Simulation summary

We ran r²SCAN on tetragonal Al4Fe3Mn (P4/mmm, no. 123) and found that its cohesive energy is 4.21 eV/atom, its states at Fermi level is 0.40 per eV per atom, its unenhanced Sommerfeld coefficient is 7.52 mJ/(mol K²) and its density is 5.26 g/cm³. We ran r²SCAN on Zn5Al4 (I4/mmm) and found that its energy above hull is 40 meV/atom, its cohesive energy is 2.37 eV/atom, its states at Fermi level is 0.28 per eV per atom, its unenhanced Sommerfeld coefficient is 6.03 mJ/(mol K²) and its density is 5.29 g/cm³. When hexagonal Co6LiP4 (P-6m2, no. 187) is calculated with r²SCAN, the energy above hull is 0.0 meV/atom, the cohesive energy is 4.51 eV/atom, the states at Fermi level is 0.34 per eV per atom, the unenhanced Sommerfeld coefficient is 8.8 mJ/(mol K²) and the density is 6.67 g/cm³. We ran r²SCAN on V12RuSi3 (Pmmm) and found that its energy above hull is 11 meV/atom, its cohesive energy is 5.23 eV/atom, its states at Fermi level is 0.87 per eV per atom, its unenhanced Sommerfeld coefficient is 33.0 mJ/(mol K²) and its density is 6.40 g/cm³. We ran r²SCAN on orthorhombic Al5Ir6Mn (Cmmm, no. 65) and found that its energy above hull is 0.0 meV/atom, its cohesive energy is 6.29 eV/atom, its states at Fermi level is 0.14 per eV per atom, its unenhanced Sommerfeld coefficient is 3.8 mJ/(mol K²), its density is 13.75 g/cm³ and its formation energy with spin-orbit coupling is -0.934 eV/atom. We ran PBEsol on CuInSn (F-43m) and found that its lowest optical phonon at the zone centre (negative if imaginary) is 121.8 cm⁻¹, its mean linear thermal expansion coefficient at 300 K is 17.88 10⁻⁶/K, its mean Grüneisen parameter at 300 K is 2.031, its heat capacity at constant pressure at 300 K is 75.96 J/(mol K) and its entropy at 298.15 K is 128.19 J/(mol K). When rhombohedral Zn12Pd5La2 (R-3m, no. 166) is calculated with r²SCAN, the energy above hull is 60 meV/atom, the cohesive energy is 2.89 eV/atom, the states at Fermi level is 0.49 per eV per atom, the unenhanced Sommerfeld coefficient is 22.0 mJ/(mol K²) and the density is 8.34 g/cm³. We ran r²SCAN on Ni3Al4 with Zn on 10 of 24 Ni sites (remark: it fails the test of stability) and found that its volume change on forming from the elements is -1.65 %, its heat of formation is -0.325 eV/atom and its energy above competing phases is 0.082 eV/atom. We ran r²SCAN+rVV10 on rhombohedral Au3PdBa8 (R-3m, no. 166) and found that its energy above hull is 16 meV/atom, its cohesive energy is 3.29 eV/atom, its states at Fermi level is 0.81 per eV per atom, its unenhanced Sommerfeld coefficient is 22.9 mJ/(mol K²), its density is 5.33 g/cm³ and its formation energy with spin-orbit coupling is -0.483 eV/atom. We ran r²SCAN on hexagonal Ru3LaB2 (P6/mmm, no. 191) and found that its isochoric heat capacity (50 K) is 34.8 J/(mol K), its isochoric heat capacity (100 K) is 73.2 J/(mol K), its isochoric heat capacity (200 K) is 111.6 J/(mol K), its isochoric heat capacity (298 K) is 128.4 J/(mol K), its isochoric heat capacity (600 K) is 143.4 J/(mol K) and its isochoric heat capacity (1000 K) is 147.6 J/(mol K). When MnRuP4 (P2/m) is calculated with PBEsol+DMFT, the electronic heat capacity coefficient γ is 25.590 mJ/(mol K²). We ran r²SCAN on triclinic copper(II) tungstate (CuWO4) (P-1, no. 2) and found that its isochoric heat capacity (50 K) is 19.8 J/(mol K), its isochoric heat capacity (100 K) is 48.6 J/(mol K), its isochoric heat capacity (200 K) is 88.8 J/(mol K), its isochoric heat capacity (298 K) is 111.0 J/(mol K), its isochoric heat capacity (600 K) is 136.2 J/(mol K) and its isochoric heat capacity (1000 K) is 144.6 J/(mol K).